Computed values

Formula	Symmetry	System	Method	Electronic heat capacity coefficient γ [mJ/(mol K²)]
FeRhAl2	P4/mmm	(110) surface, 8.2 Å film	PBEsol+DMFT	50.76